DFT results

hexagonal AsS (P6_3/mmc), at 4.5 GPa by HSE06+D3(BJ) (remark: doubtful) → mean Fermi speed 10.97 10⁵ m/s
2D heterostructure molybdenum sulfide selenide/molybdenum disulfide by r2SCAN+rVV10 → binding energy between the layers 17.57 meV/Å^2, separation between the two sheets 3.392 Å, interface dipole energy 0.006 eV
trigonal LaCoTeO6 (P312), at 300 K by r2SCAN+U → cubic anharmonic force as a percentage of the harmonic force at classical thermal displacements 13, four-phonon percentage of the total scattering rate of heat-carrying phonons 4, Wigner coherence term as a percentage of total κL 2
orthorhombic magnesium manganese phosphide (MgMn4P2) (Cmmm) by r2SCAN → volume per atom 14.9 A^3/atom
orthorhombic Ca-Pd-Au compound CaPd6Au6 (Immm) by r2SCAN → mean atoms-in-molecules (AIM) charge on Ca 1.52 e, mean atoms-in-molecules (AIM) charge on Pd -0.05 e, mean atoms-in-molecules (AIM) charge on Au -0.21 e
rhombohedral CaCoTi(PO4)3 (R3c) by r2SCAN+U → mean sound velocity (Debye average) 4.63 km s⁻¹, maximum sound velocity over all directions 8.34 km s⁻¹, slowest speed of sound in any crystal direction 3.81 km s⁻¹, longitudinal acoustic impedance of the polycrystalline aggregate 25.5 MRayl, amorphous limit of the lattice thermal conductivity at 300 K from the Cahill model 1.28 W/(m K)
monoclinic barium mercury beryllium fluoride (BaHgBe2F8) (C2/m) by HSE06 → theoretical min. direct gap 5.93 eV, theoretical band gap in the presence of spin-orbit coupling 5.53 eV, theoretical SOC-corrected minimum direct gap 5.78 eV
tetragonal rubidium zinc tin selenide (Rb2ZnSnSe4) (I-42m) by r2SCAN+rVV10 → E_hull 0.0 meV per atom, cohesion energy 3.21 eV per atom, D_calc 4.86 g/cm3, E_form (SOC) -1.009 eV per atom
tetragonal ordered Hf0.5Zr0.5PdCuAl (P-4m2) by r2SCAN → Zr quadrupolar coupling constant CQ (absolute value) 2.00 MHz, Zr NQR frequency ν_NQR (highest line) 0.601 MHz, palladium electric field gradient (Vzz) 0.39 ×10²¹ V/m², EFG asymmetry (Pd) 0.83, Pd quadrupolar coupling constant CQ (absolute value) 6.20 MHz, Pd NQR frequency ν_NQR (highest line) 1.69 MHz
monoclinic cobalt nickel germanide (CoNi3Ge4) (Pm), (10-1) slab, no spin by PBEsol → surface energy per unit area 1.73 J m-2
orthorhombic barium lanthanum aluminum sulfide (Ba2LaAlS5) (Cmc2_1), at 300 K by r2SCAN+rVV10 → wavenumber below which modes carry 50% of the heat in a polycrystal with 100 nm grains 54 cm^-1, wavenumber below which modes carry 90% of the heat in a polycrystal with 100 nm grains 151 cm^-1
tetragonal SrMo2Si2C (P4/mmm) by r2SCAN → electronic density of states near the Fermi level (within about 0.2 eV) 0.431 states/eV per atom, direction-averaged Drude plasma frequency 3.626 eV, intraband plasma frequency ωp (E ∥ ab) 4.101 eV, unscreened plasma frequency along c 2.410 eV, direction-averaged resistivity scaling figure of merit (ρ0λ) 17.64 10⁻¹⁶ Ω m², resistivity–mean free path product in the basal plane 13.51 10⁻¹⁶ Ω m²
Ag2Al2Te3Se (C2), F on Se's site by r2SCAN+rVV10 with HSE06 band edges → zero-phonon line energy E_ZPL for capture of a hole by the defect with charge 0 1.47 eV, relaxation energy E_rel (hole capture, initial charge 0) 1.10 eV, mean phonon energy of the q → q + 1 hole-capture transition with q = 0 15 meV, classical nonradiative hole-trapping barrier (defect charge 0 before capture) 0.03 eV
PbFCl-type NdOCl, vacancy on the Cl sublattice, in the growth that favours it most by r2SCAN with HSE06 band edges (remark: further charges may be stable) → E_f(q = +1, EF = E_VBM) -4.20 eV, E_f(q = 0, EF = E_VBM) 0.47 eV, E_f(q = -1, EF = E_VBM) 5.79 eV
rhombohedral molybdenum antimonide (Mo2Sb3) (R-3c) by OFR2 → electronic density of states near the Fermi level (within about 0.2 eV) 0.986 states/eV per atom
monoclinic Ag-Ga-Al compound AgGa4Al (C2/c) by r2SCAN → product of resistivity and electron mean free path along the least favourable axis 12.6 ×10⁻¹⁶ Ω m²
monoclinic Ag-Au-In compound Ag2AuIn4 (C2/m) by PET-OMat-S (machine-learned potential) → volume per atom 24.2 A^3/atom
film of R-3 bismuth triiodide (0001) on R-3m bismuth telluride (0001) by r2SCAN+rVV10 with HSE06 band edges → valence band offset ΔEv (positive if lower in Bi2Te3) -1.36 eV, conduction band offset ΔEc (positive if lower in Bi2Te3) 0.383 eV
tetragonal Mn-Cu-Al compound Mn3CuAl4 (P4/mmm) by r2SCAN → manganese 3d density of states at the Fermi energy per eV per manganese atom 0.54, copper 3d density of states at the Fermi energy per eV per copper atom 0.046, aluminum 3p density of states at the Fermi energy per eV per aluminum atom 0.16
tetragonal Nb-Co-Cu compound Nb2CoCu (I4/mmm) by PBEsol → K0 195 GPa
cubic calcium indium oxide (CaIn2O4) (Fd-3m), -3.6% biaxial strain in the (001) plane by r2SCAN+rVV10 → theoretical min. direct gap 2.585 eV [lab value: unstrained CaIn2O4 (Pnma): band gap 3.2 eV (powder, approximate, RuO2-loaded photocatalyst)]
orthorhombic lanthanum manganese germanide (LaMn5Ge3) (Cmcm) by r2SCAN → lanthanum electric field gradient (Vzz) 6.27 ×10²¹ V/m², EFG asymmetry (La) 0.38, La quadrupolar coupling constant CQ (absolute value) 31.2 MHz, La NQR frequency ν_NQR (highest line) 6.59 MHz
orthorhombic praseodymium titanium oxide (Pr2TiO5) (Pnma) by r2SCAN (remark: 4f levels left out) → E_hull 0.0 meV per atom, D_calc 5.60 g/cm3
monoclinic ordered AgAlS0.5Te0.5Se (C2), +1% biaxial strain in the (001) plane by r2SCAN → lowest optical phonon frequency at Γ (imaginary shown as negative) 29.18 cm^-1, orientationally averaged electronic relative permittivity εr,∞ 6.288, n∞ (orientational average) 2.508